DFT results

We ran HSE06 on InGa₃AsP₃ (space group Pmm2, orthorhombic) and found that its volume of the conventional unit cell is 177.7 Å³ and its number of formula units Z is 1. We ran PBEsol on In₂GaAsSb₂ (space group P3m1, trigonal) and found that its unit cell volume (6 atoms) is 183.0 Å³ and its volume per atom is 30.50 Å³. We ran revPBE+D3 on full-Heusler Co₂VGa and found that its cell volume (16 atoms) is 182.4 Å³. We ran PBEsol on In2BiSbO8 (space group Immm) and found that its unit cell volume is 309.3 Å³ and its number of formula units Z is 2. We ran r2SCAN on ZnAlSbTe (space group R3m, rhombohedral) and found that its unit cell volume (hexagonal axes) is 348.4 Å³ and its number of atoms in the cell is 12. We ran PBEsol on BaNiRhP₂ (space group I4̄m2, tetragonal) and found that its volume of the conventional unit cell (10 atoms) is 185.3 Å³. We ran PBEsol on TaNbMo₂C₂ (space group P3m1, trigonal) and found that its cell volume is 77.72 Å³ and its number of formula units Z is 1. When Cu₂CdSiTeSe₃ (space group Cm, monoclinic) is calculated with r2SCAN+rVV10, the volume of the unit cell (16 atoms) is 374.2 Å³ and the volume per atom is 23.39 Å³. We ran r2SCAN on KCu₄Se₃ (space group P4/mmm, tetragonal) and found that its cell volume is 155.4 Å³ and its number of atoms in the cell is 8. When CdCl2-type NiCl₂ (space group R3̄m, rhombohedral) is calculated with revTPSS (remark: it relaxed far from the starting structure), the volume of the conventional unit cell (hexagonal axes) is 225.1 Å³ and the number of formula units Z is 3. We ran PET-OMat-S (machine-learned potential) on ZrVCSi (space group R3m, rhombohedral) and found that its cell volume (hexagonal axes) is 166.8 Å³ and its number of formula units Z is 3. We ran AM05 on Ti₅Co (space group P4/mmm, tetragonal) and found that its volume of the unit cell (Z = 1) is 90.99 Å³. When SrCu₃ (space group R3̄m, rhombohedral) is calculated with r2SCAN, the conventional cell volume (hexagonal axes, Z = 3) is 237.0 Å³ and the volume per atom is 19.75 Å³. When Au₃AlSbBi (space group P2₁/m, monoclinic) is calculated with PET-MAD-S 1.6 (machine-learned potential) (remark: doubtful: it relaxed to a cell whose proportions differ from the given one's by over 8%), the cell volume is 275.1 Å³ and the number of atoms in the cell is 12. We ran PBEsol on WTi₂C₃ (space group Amm2, orthorhombic) and found that its unit cell volume is 125.3 Å³ and its number of formula units Z is 2. When Cs2LuAgI6 (space group Fm-3m) is calculated with MACE-MPA-0 (machine-learned potential), the unit cell volume is 1775 Å³ and the number of formula units Z is 4. We ran r2SCAN+rVV10 on Cs₂LiGaCl₆ (space group P3̄m1, trigonal) and found that its volume of the conventional unit cell (Z = 1) is 263.9 Å³ and its volume per atom is 26.39 Å³. When Ta3WMo2 (space group Amm2) is calculated with r2SCAN, the unit cell volume is 200.8 Å³ and the number of atoms in the cell is 12. We ran r2SCAN on LiCaPaF8 (space group I-4) and found that its unit cell volume (22 atoms) is 301.2 Å³ and its volume per atom is 13.69 Å³. We ran PBEsol on CrSe (space group P6₃/mmc, hexagonal) and found that its volume of the unit cell (4 atoms) is 64.84 Å³. We ran r2SCAN on hexagonal close-packed Al and found that its cell volume is 32.02 Å³ and its number of atoms in the cell is 2. When LiCrGe₂O₆ pyroxene is calculated with r2SCANh, the unit-cell volume is 430.0 Å³ and the number of atoms in the cell is 40. We ran r2SCAN on LaUAs2 (space group P4/mmm) and found that its unit-cell volume (Z = 1) is 110.4 Å³ and its volume per atom is 27.59 Å³. When NbPtSe2Te2 (space group Pm) is calculated with PBE+D3(BJ), the unit-cell volume (6 atoms) is 136.4 Å³ and the volume per atom is 22.73 Å³.